DFT results

Within RPBE, SrNi₅Sb₃ (Cmcm) (compare: mixture) is found to have a band gap in RPBE of 0.00 eV.